{"compound": "Rh5Sn", "space_group": "Cmmm", "method": "r²SCAN+SOC", "DOS within ~0.2 eV of EF [states/eV per atom]": 1.154}
{"compound": "VSbO₃", "space_group": "R3̄", "system": "temperature: 300", "method": "r²SCAN+rVV10", "four-phonon (4ph) share of scattering among the phonons responsible for heat transport at 300 K from the Peierls–Boltzmann equation in r2SCAN [%]": 2.8, "mean free path above which phonons carry half of the heat at 300 K (Boltzmann transport, r²SCAN) [nm]": 131.6}
{"compound": "SrCa₃S₄", "space_group": "Cmmm", "system": "300 K", "method": "r²SCAN", "median mean free path of heat-carrying phonons [nm]": 41, "median vg of heat-carrying phonons [km s⁻¹]": 3.2, "median heat-carrier lifetime [ps]": 14}
{"compound": "CaLiZrIn", "space_group": "F4̄3m", "method": "r²SCAN", "lowest Γ-point phonon frequency excluding acoustic modes (imaginary reported as negative) [1/cm]": 124.3}
{"compound": "La₃AuSnSe₇", "space_group": "P6₃", "method": "r²SCAN+rVV10", "rate of change of the band gap with pressure [meV/GPa]": -8.0, "calculated ∂Eg/∂(ln V) [eV]": 0.45, "calculated direct-gap volume deformation potential aV [eV]": 0.47, "bulk modulus of elasticity [GPa]": 57.0}
{"compound": "In₃Al₂P₃As₂", "space_group": "R3m", "system": "under an applied pressure of 3 GPa", "method": "HSE06", "lowest Γ-point phonon frequency excluding acoustic modes (imaginary reported as negative) [1/cm]": 38.10}
{"compound": "Ti₃Ta₄W₃B₈C₄N₂", "space_group": "P6̄m2", "method": "r²SCAN", "shear elastic modulus [GPa]": 249.1, "elastic modulus (E) [GPa]": 593}
{"compound": "PbZn₅S₄Se₂", "space_group": "P3m1", "method": "LDA", "calculated energy gap [eV]": 0.00}